Simulation summary

Within r2SCAN+U, the lutetium vanadium oxide Lu₂VO₅ [Pnma] is found to have a conventional cell volume (Z = 4) of 403.5 Å³.
Within r2SCAN, the tin oxide Sn₄O [Pm3̄m] is found to have a conventional cell volume of 116.3 Å³ and a number of atoms in the cell of 5.
the Ba-Pb-Sn compound BaPbSn [P3̄m1] was studied in r2SCAN+rVV10, where its conventional cell volume equals 217.5 Å³ and its number of formula units Z equals 2.
Ga4Sb3P [P-43m] was studied in LDA, where its unit-cell volume equals 204.8 Å³ and its number of formula units Z equals 1.
Rb2KBiBr6 [Fm-3m] was studied in r2SCAN+rVV10, where its cell volume V equals 1612 Å³ and its number of atoms in the cell equals 40.
Within PBEsol, Al₂SbAs [Pmn2₁] is found to have a cell volume of 207.5 Å³, a number of formula units Z of 2 and a volume per atom of 25.94 Å³.
Within r2SCAN, HgZnSeTe [Pmm2] is found to have a cell volume V (4 atoms) of 115.5 Å³.
Within r2SCAN, Ge₂N [P1] is found to have a unit cell volume of 1300 Å³ and a number of atoms in the cell of 78.
Within r2SCAN, the hafnium palladium antimonide Hf₂PdSb₃ [P4̄m2] is found to have a unit cell volume of 132.8 Å³ and a number of atoms in the cell of 6.
Within r2SCAN, Hf₄NbMoC₄N₂ [C2] is found to have a conventional cell volume of 278.5 Å³ and a number of atoms in the cell of 24.
Within r2SCAN+U, the silver vanadium fluoride AgVF₇ [Imma] is found to have a volume of the conventional unit cell (36 atoms) of 563.4 Å³ and a volume per atom of 15.65 Å³.
Ge₅Te₃ [R3m] was studied in r2SCAN+rVV10, where its cell volume V (hexagonal axes, 48 atoms) equals 1234 Å³ and its volume per atom equals 25.70 Å³.
Pt₂SOTe₂ [Cm] was studied in r2SCAN+rVV10, where its volume of the unit cell equals 223.8 Å³, its number of formula units Z equals 2 and its volume per atom equals 18.65 Å³.
ScGeTe₄ [Cmc2₁] was studied in HSE06+D3, where its cell volume V equals 647.8 Å³, its number of atoms in the cell equals 24 and its volume per atom equals 26.99 Å³.
Ti4InSnC2 [P-6m2] was studied in PBEsol, where its conventional cell volume equals 116.9 Å³ and its number of formula units Z equals 1.
CsKTeCl4I2 [I-4m2] was studied in SevenNet-l3i5 (machine-learned potential), where its cell volume V (18 atoms) equals 684.6 Å³.
the Pd-Ag compound Pd₃Ag [I4/mmm] was studied in EAM (force field), where its cell volume equals 121.3 Å³, its number of atoms in the cell equals 8 and its volume per atom equals 15.16 Å³.
Within TPSS, InGaAl2Sb4 [I-42m] is found to have a unit-cell volume of 497.6 Å³ and a number of atoms in the cell of 16.
MgCdSe2 [Pmc21] was studied in r2SCAN+rVV10, where its conventional cell volume (8 atoms) equals 217.5 Å³.
Within PET-OMAD-S (machine-learned potential), the Zr-Zn-Pb-Al compound ZrZnPbAl [Pmmm] is found to have a conventional cell volume of 76.46 Å³ and a number of atoms in the cell of 4.
Within BEEF-vdW, the Zr-Zn-In compound Zr₂ZnIn [I4/mmm] is found to have a unit cell volume of 165.3 Å³ and a number of atoms in the cell of 8.
Within r2SCAN+D3(BJ), C₂H₈N₂ [P2₁/c] is found to have a volume of the conventional unit cell (Z = 2) of 162.7 Å³.
Within PET-OMat-S (machine-learned potential), indium (In) [I4/mmm] is found to have a unit cell volume of 54.92 Å³ and a number of atoms in the cell of 2.
Sc₆GeTe₃Se₂ [C2/m] was studied in r2SCAN, where its cell volume V (24 atoms) equals 553.0 Å³.